First-principles data

At the r2SCAN and r2SCAN+rVV10 level, indium selenide (InSe) [C2/m] shows a highest polar longitudinal frequency of 211 cm-1.